Simulation summary

Cs3 H6 Mn1 (Fm3̄m, cubic); r2SCAN + spin-orbit coupling; μ_orb of Mn (spins ∥ a) -0.005 μ_B
Cr1 I1 Se1 (Cmcm, orthorhombic); r2SCAN + spin-orbit coupling; μ_orb of Cr (spins ∥ a) 0.010 μ_B; orbital magnetic moment of chromium with spins along the b axis 0.014 μ_B; orbital magnetic moment of selenium with spins along the b axis 0.005 μ_B
As2 Co1 Sc1 (P4/nmm, tetragonal); r2SCAN + spin-orbit coupling; μ_orb of Co (spins ∥ c) 0.020 μ_B
Al1 Co1 V2 (I4/mmm, tetragonal); r2SCAN + spin-orbit coupling; μ_orb of Co (spins ∥ c) 0.033 μ_B; μ_orb of Co (spins ∥ a) 0.028 μ_B